Calculated properties

Compound	Symmetry	System	Method	Result
ScSeBr	#59	-	r2SCAN+rVV10	shear elastic modulus 21 GPa; elastic modulus (E) 50 GPa
C10H8Cl2MnN2	Pban	-	r2SCAN+rVV10	shear elastic modulus 8.8 GPa; elastic modulus (E) 23.9 GPa; Poisson's ratio σ 0.35; density 1.88 g/cm3; bulk modulus of elasticity 21.4 GPa; universal elastic anisotropy (A_U) 19
Ba2HfTiO6	#99	-	DFT-r2SCAN	shear elastic modulus 101 GPa; elastic modulus (E) 249 GPa; Poisson's ratio σ 0.23; density 7.19 g/cm3; bulk modulus of elasticity 152 GPa; universal elastic anisotropy (A_U) 0.09
HfTiPt4Zn2	#123	-	DFT-r2SCAN	shear elastic modulus 77 GPa; elastic modulus (E) 205 GPa
CaMgCoF6	#163	-	r2SCAN+U	shear elastic modulus 35.4 GPa; elastic modulus (E) 93.0 GPa; Poisson's ratio σ 0.31; density 3.43 g/cm3; bulk modulus of elasticity 80.4 GPa; universal elastic anisotropy (A_U) 0.85
SrCaCo(PO4)2	#2	-	r2SCAN+U	shear elastic modulus 39.1 GPa; elastic modulus (E) 102 GPa; Poisson's ratio σ 0.30; density 3.81 g/cm3; bulk modulus of elasticity 82.0 GPa; universal elastic anisotropy (A_U) 0.40
VZn2	#139	-	DFT-r2SCAN	shear elastic modulus 54.3 GPa; elastic modulus (E) 140 GPa; Poisson's ratio σ 0.29; density 7.28 g/cm3; bulk modulus of elasticity 111 GPa; universal elastic anisotropy (A_U) 4.0
Lu2ZnO4	#227	-	DFT-r2SCAN	shear elastic modulus 71.7 GPa; elastic modulus (E) 184 GPa; Poisson's ratio σ 0.29; density 8.48 g/cm3; bulk modulus of elasticity 143 GPa; universal elastic anisotropy (A_U) 0.06
NbW7	#229	-	DFT-r2SCAN	shear elastic modulus 145 GPa; elastic modulus (E) 376 GPa
Hg3Re8Se16	#2	-	r2SCAN+rVV10	shear elastic modulus 24 GPa; elastic modulus (E) 62 GPa
ZnBe3Se4	Pmn21	-	r2SCAN+rVV10	shear elastic modulus 48 GPa; elastic modulus (E) 118 GPa
V2FePd3	#123	no spin	DFT-r2SCAN	shear elastic modulus 72.6 GPa; elastic modulus (E) 196 GPa
Zr5Ge2Te4	#166	-	r2SCAN+D4	shear elastic modulus 33 GPa; elastic modulus (E) 83 GPa
CoFe3(PO4)4	#6	-	r2SCAN+U	shear elastic modulus 53 GPa; elastic modulus (E) 124 GPa
Ti4Ta2Nb2W	#2	-	DFT-r2SCAN	shear elastic modulus 47.5 GPa; elastic modulus (E) 129 GPa; Poisson's ratio σ 0.36; density 9.82 g/cm3; bulk modulus of elasticity 157 GPa; universal elastic anisotropy (A_U) 0.24
CrPSe3S	#12	-	r2SCAN+rVV10	shear elastic modulus 18.7 GPa; elastic modulus (E) 46.6 GPa; Poisson's ratio σ 0.25; density 4.34 g/cm3; bulk modulus of elasticity 24.6 GPa; universal elastic anisotropy (A_U) 4.7